Within r²SCAN, LiZr2Te3 (space group R3m) is found to have a volume of the conventional unit cell (hexagonal axes, 18 atoms) of 445.0 Å³.

tetragonal scheelite bismuth vanadium tetraoxide (space group I41/a) was studied in r²SCAN, where its unit cell volume equals 304.8 Å³, its number of atoms in the cell equals 24 and its volume per atom equals 12.70 Å³.

Au4AgBa2Sb3 (space group P-4m2) was studied in PBEsol, where its volume of the unit cell equals 250.6 Å³ and its number of atoms in the cell equals 10.

Within HSE06, GaCo2Nb2As (space group I-42d) is found to have a cell volume of 358.0 Å³, a number of formula units Z of 4 and a volume per atom of 14.92 Å³.

ThLi2GeSe4 (space group P2/m) was studied in PET-MAD-S 1.6 (machine-learned potential), where its unit cell volume (Z = 1) equals 187.5 Å³.

TiMo2C2 (space group Cmcm) was studied in r²SCAN, where its conventional cell volume equals 224.8 Å³ and its number of atoms in the cell equals 20.

Within r²SCAN, ordered Ge0.25Si0.75 (space group C2/m) is found to have a cell volume V of 331.8 Å³ and a number of atoms in the cell of 16.

Within optB88-vdW, Rh3Lu2Ge (space group R-3m) is found to have a unit cell volume (hexagonal axes, Z = 3) of 311.6 Å³.

HfPt (space group Pmma) was studied in HSE06, where its unit cell volume equals 73.69 Å³, its number of atoms in the cell equals 4 and its volume per atom equals 18.42 Å³.

Within r²SCAN, Sc3AsS (space group Pnma) is found to have a unit-cell volume of 382.0 Å³, a number of formula units Z of 4 and a volume per atom of 19.10 Å³.

Within MACE-MPA-0 (machine-learned potential), ordered Mg0.5Zn0.5Lu (space group P4/mmm) is found to have a cell volume (4 atoms) of 94.71 Å³.

Within r²SCAN, Hf3Ni3Sb4 (space group I-43d) is found to have a unit cell volume (Z = 4) of 738.0 Å³ and a volume per atom of 18.45 Å³.

Mn5Ge3 (space group Im-3m) was studied in rVV10, where its conventional cell volume equals 196.4 Å³ and its number of formula units Z equals 2.

Y2MnFe3Al4C2 (space group Fmmm) was studied in MACE-MPA-0 (machine-learned potential), where its volume of the conventional unit cell (Z = 4) equals 666.4 Å³ and its volume per atom equals 13.88 Å³.

Within r²SCAN, Ta2SiC (space group P63/mmc) is found to have a unit cell volume of 109.8 Å³, a number of formula units Z of 2 and a volume per atom of 13.72 Å³.

Within r2SCAN+rVV10+SOC, NaLi2Zr3Rh3Sn3 (space group Imm2) is found to have a cell volume (24 atoms) of 407.9 Å³ and a volume per atom of 17.00 Å³.